Simulation summary

## Bi2MgO6 (P42/mnm), at 600 K
DFT-r2SCAN results
κL: 5.9 W m-1 K-1
lattice contribution to thermal conductivity in the isotopically pure limit: 5.9 W m-1 K-1
κ_lat (grain size 100 nm): 4.1 W m-1 K-1
phonon thermal diffusivity: 1.9 mm²/s
volumetric specific heat at constant volume: 3.04 MJ/(m³ K)
heat-capacity-weighted relative anharmonic linewidth (% of phonon frequency): 3.0

## C₄H₁₆Cl₂CuN₄O₈ (No. 2)
r2SCAN+rVV10 results
magnetic moment: 0.03 μB/atom

## V₂Ca₂BaO₈ (No. 148)
DFT-r2SCAN results
volume: 13.6 Å³/atom

## In₃Y₇N₂ (No. 65), (110) surface plane, top layer a half layer of In, then Y
DFT-r2SCAN results
work function Φ: 3.35 eV

## Ga₂GeSb (No. 122)
r2SCAN+rVV10 results
Re(ε) at 633 nm: 2.5
optical dielectric constant (imaginary part, 633 nm): 3.1

## In₆Ba₈O₁₇ (No. 12)
DFT-r2SCAN results
remark: has imaginary modes
high-frequency relative permittivity: 4.24
optical index n: 2.06
n_max − n_min: 0.146
sub-bandgap reflectance: 0.120
electronic polarizability: 68.2 Å³ per formula unit
highest polar longitudinal optical phonon frequency: 744 cm-1

## Cs3ThF7 (Cm)
DFT-r2SCAN results
main component Vzz of the EFG tensor at Th: 2.48 ×10²¹ V/m²
electric field gradient asymmetry η at the thorium nucleus: 0.09
absolute value of the nuclear quadrupole coupling constant of thorium: 187 MHz
highest Th NQR frequency: 55.9 MHz

## NpSrN₃ (No. 12)
DFT-r2SCAN results
average volume of strontium atoms by Bader partitioning: 17.0 Å³
average volume of neptunium atoms by Bader partitioning: 14.2 Å³
average volume of nitrogen atoms by Bader partitioning: 14.4 Å³

## OsPr₆O₁₂ (No. 148), gap: own, wavelength: 193, period: 100, width: 30, height: 150
Meep, on r2SCAN with the gap of VASP's r2SCAN results
extinction ratio of the wire grid at 193 nm: 29.4 dB
TM transmittance of the wire-grid polarizer at 193 nm: 25 %

## YIn2AlN4 (Pm)
MGGAC results
effective mass of electrons: 0.18 m_0

## Cd3HgS2Se2 (R3m), +2% biaxial strain in the (10-10) plane
DFT-r2SCAN results
volume: 27.7 Å³/atom

## Rb2TiCl2Br4 (C2/m)
DFT-PBEsol results
formation energy from the elements: -1.70 eV atom⁻¹